Simulation summary

tin oxide (Sn2O3) (#14), -0.75% (001) biaxial strain by MS0 -> calculated band gap 1.45 eV
magnesium iridium boride (MgIr4B4) (#86) by r2SCAN meta-GGA -> states at Fermi level with spin-orbit coupling 0.46 per eV per atom, cohesive energy with spin-orbit coupling 6.13 eV/atom
In2Si2O7 (C2/m), -3% biaxial strain in the (010) plane by HSE06 hybrid DFT -> calculated band gap 4.83 eV
Ba3InSe4Br (I4/mcm), self-trapped hole by r2SCAN+rVV10 -> trapping energy 0.37 eV, level above valence band 1.37 eV, distortion energy 1.00 eV
MgNi7As2 (I4/mmm) by r2SCAN meta-GGA -> electrons per atom (filled shells, Ni 3d) 8.9, band centre from the Fermi level (filled shells, Ni 3d) -1.87 eV, electrons per atom (filled shells, As 4s) 1.6, band centre from the Fermi level (filled shells, As 4s) -12.77 eV, electrons per atom (filled shells, As 4p) 3.9, band centre from the Fermi level (filled shells, As 4p) -5.28 eV
praseodymium bismuth oxide (Pr2BiO2) (#139), (102) facet by r2SCAN meta-GGA -> work function 3.29 eV
FeP2O6 (#15) by r2SCAN+U -> electrons per atom (filled shells, Fe 3d) 6.1, band centre from the valence band top (filled shells, Fe 3d) -3.36 eV, electrons per atom (filled shells, P 3p) 0.9, band centre from the valence band top (filled shells, P 3p) -7.27 eV, electrons per atom (filled shells, O 2p) 4.8, band centre from the valence band top (filled shells, O 2p) -5.18 eV
gadolinium nickel phosphide (GdNi2P2) (#139) by r2SCAN meta-GGA -> mean interband ε2 from 800 to 2500 nm 27
RbBaPS4 (Pnma), at 300 K by r2SCAN+rVV10 -> lattice thermal conductivity 0.43 W/(m K), isotopically pure lattice thermal conductivity 0.43 W/(m K), lattice thermal conductivity in 100 nm grains 0.40 W/(m K), lattice thermal diffusivity 0.32 mm²/s, isochoric heat capacity 1.34 MJ/(m³ K), heat capacity weighted anharmonic linewidth percent of frequency 7.9
Ca4Ni2RuC5 (C2/m) by r2SCAN meta-GGA -> nearest neighbours (C–C) 1.29 Å, nearest neighbours (Ni–C) 1.79 Å, nearest neighbours (Ru–C) 1.95 Å, nearest neighbours (Ca–C) 2.52 Å
half-Heusler LaPdBi, hydrogen interstitial defect by r2SCAN+rVV10 with HSE06 band edges (remark: further charges may be stable) -> transition level above valence band (+1/-1) 0.08 eV, transition level below conduction band (+1/-1) 0.40 eV
scandium zirconium nitride (ScZr11N16) (#81) by r2SCAN meta-GGA -> energy of formation -1.71 eV/atom
Na4TlF5 (C2/m) by r2SCAN meta-GGA -> energy above hull 61 meV/atom, cohesive energy 3.75 eV/atom, density 4.58 g/cm³, formation energy with spin-orbit coupling -2.659 eV/atom
niobium iron boride (NbFeB2) (#62), j: 0.4, double counting: fixed, bands: pbesol, kelvin: 600 by PBEsol+DMFT at 600 K with J = 0.4 eV and a fixed double counting -> magnetic ions' share of the states at the poorer edge of the gap by DMFT, taken as 0 if there is no gap or a wide band sets it 0.00 %
cubic CrN, Cr 2p3/2 core-level photoemission by HSE06 hybrid DFT -> binding energy from the valence band top 573.48 eV
Ba2Mg12Ga7 intermetallic (#147) by r2SCAN meta-GGA -> states at the Fermi level 0.45 per eV per atom
ordered Hf0.5Zr0.5O2 (#7), aluminum replacing hafnium adjacent to magnesium replacing hafnium, ordered alloy phase by HSE06 hybrid DFT (remark: the host may rearrange around Al_Hf–Mg_Hf(-1)) -> binding energy (positive if they attract) (Al_Hf(0) + Mg_Hf(-1) → Al_Hf–Mg_Hf(-1)) 1.44 eV
Li2RbPSe3S (#8) by r2SCAN+D4 -> mean electron mass 0.60 m_e
Mo2Co2Al (Immm) by SevenNet-0 (machine-learned potential) -> lowest optical phonon at the zone centre (negative if imaginary) 18.44 cm⁻¹
Sr2Zn7 (R-3m) by r2SCAN meta-GGA -> energy of formation -0.21 eV/atom
YbMgSn intermetallic (#189), conduction electrons by r2SCAN with spin–orbit coupling (remark: The undoped crystal's own electrons and holes change the coefficient by 10 μV/K or more up to 10²⁰ per cm³ at 300 K, up to 10²¹ at 600 K and up to 10²¹ at 900 K, and the second set's often at heavier doping and lower temperature too. Those values hang on the overlap, and on giving electrons and holes the same relaxation time. r2SCAN can close a real gap) -> highest power factor over relaxation time (with a coefficient of at least 100 microvolt per K, 300 K) 34 ×10¹⁰ W/(m K² s)
Nb2Ni intermetallic (#140) by r2SCAN meta-GGA -> lowest optical phonon at the zone centre (negative if imaginary) 87.78 cm⁻¹
lanthanum yttrium oxide (La5YO9) (#157) by r2SCAN meta-GGA -> lowest optical phonon at the zone centre (negative if imaginary) 67.82 cm⁻¹
Hf2Co2Ag intermetallic (#127) by r2SCAN meta-GGA -> sizes of spin moments (with spin-orbit coupling, Co) 1.22 μB
Na2C2O4 (P21/c), electrons by r2SCAN with spin–orbit coupling -> Seebeck coefficient at 600 K (doping 1e+18 per cm³) -722 μV/K, Seebeck coefficient at 600 K (doping 1e+19 per cm³) -524 μV/K, Seebeck coefficient at 600 K (doping 1e+20 per cm³) -327 μV/K, Seebeck coefficient at 600 K (doping 1e+21 per cm³) -143 μV/K
CaV2O4 (C2221), (110) surface, ending in O over 2 V by r2SCAN+U -> surface energy 1.44 J/m2
AcVAsO6 (#149) by r2SCAN+U -> electrons per atom (filled shells, As 4s) 0.7, band centre from the valence band top (filled shells, As 4s) -9.97 eV, electrons per atom (filled shells, As 4p) 1.1, band centre from the valence band top (filled shells, As 4p) -6.51 eV, electrons per atom (filled shells, O 2p) 4.8, band centre from the valence band top (filled shells, O 2p) -3.66 eV
Na3AsSe4 (#121), in the Na3SbSe4 lattice by r2SCAN meta-GGA -> lowest optical phonon at the zone centre (negative if imaginary) 36.92 cm⁻¹, mean electronic relative permittivity 3.790, long-wavelength refractive index (mean over directions) 1.947
magnesium titanium carbide (MgTi3C) (#221) by r2SCAN meta-GGA -> shear modulus 106 GPa, Young's modulus 254 GPa, Poisson ratio 0.20, density 3.90 g/cm³, hydrostatic bulk modulus 140 GPa, universal anisotropy index 0.05
LaRhPdSnAs (#129) by r2SCAN meta-GGA -> bulk modulus 115 GPa
sodium titanium selenide (NaTi5Se8) (#12), (20-1) facet, a half layer of Na termination above Se by r2SCAN meta-GGA -> work function 3.78 eV
Y2Ga12Al (P4/nbm) by r2SCAN meta-GGA -> states at the Fermi level per eV per atom of its element (Y 4d) 0.25, states at the Fermi level per eV per atom of its element (Ga 4s) 0.044, states at the Fermi level per eV per atom of its element (Ga 4p) 0.11, states at the Fermi level per eV per atom of its element (Al 3p) 0.080